Simulation summary

InAl2N3 (indium aluminum nitride) (space group Cc, monoclinic); r2SCAN+SOC; unit cell volume: 285.8 Å³; number of atoms in the cell: 24
C4H5NO4Se (space group P-1, triclinic); rVV10; unit cell volume (Z = 2): 315.3 Å³
MnPdSb6 (space group C2/m); DFT-r2SCAN; unit cell volume (Z = 4): 860.2 Å³; volume per atom: 26.88 Å³
SiS2 (space group P42/mnm); PET-OMAD-S (machine-learned potential); conventional cell volume (6 atoms): 103.0 Å³; volume per atom: 17.17 Å³
Zn2InCr3O8 (zinc indium chromium oxide) (space group C2, monoclinic); DFT-r2SCAN; volume of the unit cell: 608.2 Å³; number of formula units Z: 4
Cs2Mn3Cl12 (space group P-4m2); DFT-PBE; cell volume V: 545.4 Å³; number of formula units Z: 1
Cs2KPa2O7 (cesium potassium protactinium oxide) (space group I4/mmm, tetragonal); DFT-r2SCAN; cell volume: 461.0 Å³; number of atoms in the cell: 24
diyttrium tritelluride (space group Fddd, orthorhombic); r2SCAN+rVV10; conventional cell volume: 2769 Å³; number of atoms in the cell: 80; volume per atom: 34.61 Å³
Hg2CdTe3 (space group P3m1); PBE+D3(BJ); unit-cell volume (Z = 1): 208.7 Å³; volume per atom: 34.79 Å³
Al2AsSb (space group R3m, rhombohedral); PET-OMAD-S (machine-learned potential); cell volume V (hexagonal axes): 311.3 Å³; number of formula units Z: 3; volume per atom: 25.94 Å³
MoIr3 (space group P63/mmc); DFT-r2SCAN; volume of the unit cell: 115.1 Å³; number of atoms in the cell: 8
TaNb2P3 (tantalum niobium phosphide) (space group Imm2, orthorhombic); DFT-PBEsol; unit cell volume: 372.4 Å³; number of atoms in the cell: 24
V4N3 (vanadium nitride) (space group I4/mmm, tetragonal); GAM; volume of the conventional unit cell: 133.9 Å³; number of atoms in the cell: 14; volume per atom: 9.565 Å³
CaYPd2Sn2 intermetallic (space group P-3m1, trigonal); DFT-r2SCAN; volume of the conventional unit cell (6 atoms): 137.1 Å³
ordered Zr0.5Ti0.5Si (space group Pmn21, orthorhombic); vdW-DF-cx; unit cell volume: 129.5 Å³; number of atoms in the cell: 8
Ca2(C2O4)Cl2·2H2O (space group C2/m); DFT-r2SCAN; cell volume (Z = 2): 376.6 Å³; volume per atom: 11.77 Å³
Pt2CoAl3 intermetallic (space group P4/mmm, tetragonal); MACE-MPA-0 (machine-learned potential); unit cell volume (Z = 1): 81.32 Å³
NaNb3Bi2 intermetallic (space group P4/mmm, tetragonal); DFT-r2SCAN; unit-cell volume (Z = 1): 136.3 Å³
Ni2MnGa intermetallic (space group Fm-3m, cubic); rev-vdW-DF2; volume of the unit cell: 191.7 Å³; number of atoms in the cell: 16
Fe2PtNi9 intermetallic (space group Cmmm, orthorhombic); EAM (force field); unit-cell volume (Z = 2): 266.6 Å³
Ra3Ir2O9 (radium iridium oxide) (space group R-3c, rhombohedral); DFT-r2SCAN; unit cell volume (hexagonal axes, 84 atoms): 1304 Å³; volume per atom: 15.52 Å³
Pb3HgS3Te (space group Pmm2); DFT-r2SCAN; unit cell volume (8 atoms): 228.2 Å³
KNaCr2F6 (potassium sodium chromium fluoride) (space group Pc, monoclinic); DFT-PBE; unit-cell volume (20 atoms): 288.0 Å³; volume per atom: 14.40 Å³
Hf6ReW2Pt3 intermetallic (space group Cmmm, orthorhombic); PET-OMat-S (machine-learned potential); cell volume V (Z = 2): 436.0 Å³